Simulation summary

LiS8Sc4Y [R3m]
functional: r2SCAN shifted to the HSE06 gap
n(0): 2.38
high-frequency dielectric constant: 5.67
real refractive index (589 nm): 2.54
birefringence in the long-wavelength limit: 0.013
589 nm birefringence: 0.022
Abbe's number: 11

C14H19NO5S [P2_1]
functional: r2SCAN+rVV10 shifted to the HSE06 gap
n(0): 1.64
high-frequency dielectric constant: 2.68
real refractive index (589 nm): 1.66
birefringence in the long-wavelength limit: 0.104
589 nm birefringence: 0.115
Abbe's number: 39